Simulation summary

We ran DFT-r2SCAN on a Sr–Ti defect pair (Sr$_{\mathrm{Hf}}$–Ti$_{\mathrm{Hf}}$) in polar orthorhombic hafnia (Pca2$_{1}$, No. 29) (remark: the host may rearrange around Sr_Hf–Ti_Hf(0)) and found that its binding energy (positive if they attract) (Sr_Hf(0) + Ti_Hf(0) → Sr_Hf–Ti_Hf(0)) is 0.70 eV.
We ran DFT-HSE06 on F on O's site next to Ga on Hf's site in HfZrO4 (Pc) (an ordered alloy) (remark: the host may rearrange around F_O–Ga_Hf(-2); some electrons of Ga_Hf(-3) may be the host's own; the host may rearrange around Ga_Hf(-3)) and found that its binding energy (positive if they attract) (Fermi level at the conduction band's bottom) is 0.52 eV.
When F on O's site next to a vacancy of O in wurtzite ZnO (P63mc) is calculated with DFT-r2SCAN, the binding energy (positive if they attract) (F_O(+1) + v_O(+2) → F_O–v_O(+3)) is -0.80 eV and the binding energy (positive if they attract) (F_O(+1) + v_O(0) → F_O–v_O(+1)) is 0.05 eV.
We ran DFT-HSE06 on a vacancy–F defect pair (Vac$_{\mathrm{Si}}$–F$_{\mathrm{i}}$) in zincblende SiGe (ordered alloy phase) (remark: v_Si–F_i(-1) can rearrange into a lower defect; F_i can rearrange into a lower defect) and found that its binding energy (positive if they attract) (v_Si(0) + F_i(-1) → v_Si–F_i(-1)) is 1.46 eV.